{"formula": "Cr₃B₂Ge", "sg": "P6₃/mmc, #194", "xc": "GGA-PBE", "conventional cell volume [Å³]": 127.9, "number of formula units Z": 2}
{"formula": "Zn₂SbI", "sg": "P6̄m2, #187", "xc": "revPBE", "unit cell volume (4 atoms) [Å³]": 109.8, "volume per atom [Å³]": 27.44}
{"formula": "RuPtNiAl", "sg": "F4̄3m, #216", "xc": "rVV10", "cell volume V (16 atoms) [Å³]": 225.7, "volume per atom [Å³]": 14.11}
{"formula": "CaMgPH", "sg": "R3̄m, #166", "xc": "r2SCAN meta-GGA", "volume of the conventional unit cell (hexagonal axes) [Å³]": 445.1, "number of formula units Z": 6}
{"formula": "gallium tantalate", "sg": "I4₁md, #109", "xc": "r2SCAN+U", "cell volume V (24 atoms) [Å³]": 260.4}
{"formula": "KHInBP₂O₉", "sg": "P1̄, #2", "xc": "GGA-PBE", "conventional cell volume [Å³]": 378.1, "number of formula units Z": 2}
{"formula": "bct tin", "sg": "I4/mmm, #139", "xc": "DFT-LDA", "unit-cell volume [Å³]": 51.31, "number of atoms in the cell": 2}
{"formula": "TaVO₅", "sg": "I4mm, #107", "xc": "r2SCAN meta-GGA", "volume of the conventional unit cell (Z = 2) [Å³]": 236.7}